{"formula": "FeRh2", "sg": "P-3m1", "xc": "DFT (r2SCAN)", "energy above hull [meV/atom]": 108, "cohesive energy [eV/atom]": 5.23, "states at Fermi level [per eV per atom]": 1.11, "unenhanced Sommerfeld coefficient [mJ/(mol K²)]": 7.83, "density [g/cm³]": 10.78}
{"formula": "KMgH3", "sg": "Pm-3m, #221", "xc": "DFT (r2SCAN)", "vibrational entropy (50 K) [J/(mol K)]": 4.0, "vibrational entropy (100 K) [J/(mol K)]": 18.0, "vibrational entropy (200 K) [J/(mol K)]": 46.0, "vibrational entropy (298 K) [J/(mol K)]": 70.5, "vibrational entropy (600 K) [J/(mol K)]": 131.0, "vibrational entropy (1000 K) [J/(mol K)]": 186.5}
{"formula": "Nb6SnIr", "sg": "Pm-3, #200", "xc": "PET-OMAD-S (machine-learned potential)", "mean linear thermal expansion coefficient at 300 K [10⁻⁶/K]": 7.822, "mean Grüneisen parameter at 300 K": 1.826, "heat capacity at constant pressure at 300 K [J/(mol K)]": 193.84, "entropy at 298.15 K [J/(mol K)]": 288.64}
{"formula": "amorphous GeSe (atomic ratio Ge:Se = 23:77)", "xc": "r2SCAN+rVV10", "remark": "a learned potential made the glass", "vibrational entropy at 300 K [k_B per atom]": 4.92, "zero-point energy [meV/atom]": 27.8}
{"formula": "V3Mn2ReCo3Pt3", "sg": "P-1", "case": "-0.75% biaxial strain in the (100) plane", "xc": "PBEsol+DMFT", "electronic heat capacity coefficient γ [mJ/(mol K²)]": 93.58}
{"formula": "crednerite CuMnO2", "xc": "harmonic phonons (r2SCAN, with PBEsol+U's Born charges)", "ratio of the lowest phonon gap's upper edge to its lower (1 if there is no gap) by r2SCAN": 1, "zero-point energy by r2SCAN [meV per atom]": 62.8, "vibrational entropy at 298 K by r2SCAN [J/(mol K)]": 87.2, "harmonic heat capacity at 298 K by r2SCAN [J/(mol K)]": 77.6}
{"formula": "Sc3GaAl2", "sg": "P4/mmm", "xc": "DFT (r2SCAN)", "energy above hull [meV/atom]": 39, "cohesive energy [eV/atom]": 4.21, "states at Fermi level [per eV per atom]": 0.38, "unenhanced Sommerfeld coefficient [mJ/(mol K²)]": 5.40, "density [g/cm³]": 3.77}
{"formula": "Zn4P6N12Se", "sg": "I-43m", "xc": "DFT (r2SCAN)", "isochoric heat capacity (50 K) [J/(mol K)]": 39, "isochoric heat capacity (100 K) [J/(mol K)]": 124, "isochoric heat capacity (200 K) [J/(mol K)]": 253, "isochoric heat capacity (298 K) [J/(mol K)]": 345, "isochoric heat capacity (600 K) [J/(mol K)]": 483, "isochoric heat capacity (1000 K) [J/(mol K)]": 536}
{"formula": "WCo3", "sg": "P-6m2, #187", "xc": "DFT (r2SCAN)", "energy above hull [meV/atom]": 305, "cohesive energy [eV/atom]": 5.23, "states at Fermi level [per eV per atom]": 0.93, "unenhanced Sommerfeld coefficient [mJ/(mol K²)]": 8.72, "density [g/cm³]": 12.21, "formation energy with spin-orbit coupling [eV/atom]": 0.307}
{"formula": "Zr2Ni2Zn", "sg": "Immm, #71", "xc": "DFT (r2SCAN)", "energy above hull [meV/atom]": 28, "cohesive energy [eV/atom]": 4.85, "states at Fermi level [per eV per atom]": 0.84, "unenhanced Sommerfeld coefficient [mJ/(mol K²)]": 9.95, "density [g/cm³]": 7.66}
{"formula": "CaSnO2S", "sg": "P4mm, #99", "xc": "DFT (r2SCAN)", "isochoric heat capacity (50 K) [J/(mol K)]": 16.0, "isochoric heat capacity (100 K) [J/(mol K)]": 47.5, "isochoric heat capacity (200 K) [J/(mol K)]": 86.0, "isochoric heat capacity (298 K) [J/(mol K)]": 103.0, "isochoric heat capacity (600 K) [J/(mol K)]": 118.5, "isochoric heat capacity (1000 K) [J/(mol K)]": 122.5}
{"formula": "ScHfCoRh", "sg": "F-43m", "xc": "DFT (r2SCAN)", "energy above hull [meV/atom]": 65, "cohesive energy [eV/atom]": 5.82, "states at Fermi level [per eV per atom]": 0.35, "unenhanced Sommerfeld coefficient [mJ/(mol K²)]": 3.28, "density [g/cm³]": 9.73, "formation energy with spin-orbit coupling [eV/atom]": -0.682}
{"formula": "ordered Hf2.5Zr2.5Sb3", "sg": "Amm2, #38", "xc": "DFT (r2SCAN)", "energy above hull [meV/atom]": 49, "cohesive energy [eV/atom]": 5.36, "states at Fermi level [per eV per atom]": 0.70, "unenhanced Sommerfeld coefficient [mJ/(mol K²)]": 13.28, "density [g/cm³]": 9.75, "formation energy with spin-orbit coupling [eV/atom]": -0.645}
{"formula": "Ag3AsSe4", "sg": "Pmn2_1, #31", "xc": "r2SCAN+rVV10, harmonic", "top of the phonon spectrum by r2SCAN [cm⁻¹]": 283, "vibrational entropy at 298 K by r2SCAN [J/(mol K)]": 358.4, "most imaginary phonon (negative, or 0 if there is none) by r2SCAN [cm⁻¹]": 0, "mean frequency of Ag's vibrations by r2SCAN [cm⁻¹]": 75, "mean force constant of Ag by r2SCAN with dispersion forces [N/m]": 51}
{"formula": "MgGa2TeO6", "sg": "C2/c, #15", "xc": "DFT (r2SCAN)", "isochoric heat capacity (50 K) [J/(mol K)]": 26, "isochoric heat capacity (100 K) [J/(mol K)]": 75, "isochoric heat capacity (200 K) [J/(mol K)]": 148, "isochoric heat capacity (298 K) [J/(mol K)]": 188, "isochoric heat capacity (600 K) [J/(mol K)]": 230, "isochoric heat capacity (1000 K) [J/(mol K)]": 242}
{"formula": "PdAu2Zn", "sg": "I-4m2, #119", "xc": "PBEsol+DMFT", "electronic heat capacity coefficient γ [mJ/(mol K²)]": 2.240}